First-principles data

Compound	Space group	Theory	Result
Ca₂AlSi₃ (calcium aluminum silicide)	Imm2	BEEF-vdW	unit cell volume (Z = 2) 254.7 Å³
ThSiBr	P3̄m1	r2SCAN+rVV10	unit cell volume (Z = 2) 159.8 Å³
AlTiN₂ (aluminum titanium nitride)	R3̄m	DFT-r2SCAN	unit cell volume (hexagonal axes) 107.0 Å³; number of atoms in the cell 12
NbMoN2	P4/mmm	DFT-PBEsol	unit cell volume (4 atoms) 40.77 Å³
Ba₆GaBiSb (barium gallium bismuth antimonide)	P6̄	SevenNet-0 (machine-learned potential)	unit cell volume 391.2 Å³; number of formula units Z 1; volume per atom 43.47 Å³
Na2CuNiF6	P21/c	r2SCAN+U	unit cell volume (20 atoms) 229.4 Å³
chalcopyrite AgAlSe2	I-42d	PET-MAD-S 1.6+D3(BJ) (machine-learned potential)	unit cell volume 386.3 Å³; number of atoms in the cell 16; volume per atom 24.14 Å³
AgCdVO₄ (silver cadmium vanadium oxide)	Pnma	PBE+U	unit cell volume 394.0 Å³; number of atoms in the cell 28
dipotassium sulfate	Fddd	DFT-r2SCAN	unit cell volume 939.1 Å³; number of formula units Z 8
Zr2TiAu	P4/mmm	WC	unit cell volume (4 atoms) 77.35 Å³; volume per atom 19.34 Å³
Sr₂YPbN (strontium yttrium lead nitride)	P4/mmm	r2SCAN+rVV10	unit cell volume (5 atoms) 129.6 Å³
Nb3VAu2	C2/m	DFT-PBEsol	unit cell volume (24 atoms) 395.0 Å³
Li3Co2(PO4)(P2O7)	P1	r2SCAN+U	unit cell volume 224.2 Å³; number of atoms in the cell 19
Ti₂GeO	R3̄m	DFT-r2SCAN	unit cell volume (hexagonal axes) 152.2 Å³; number of atoms in the cell 12
Sr2GeF8	C2/m	DFT-PBEsol	unit cell volume 324.7 Å³; number of atoms in the cell 22
Eu₂Si (europium silicide)	Pnma	HSEsol	unit cell volume (Z = 4) 359.6 Å³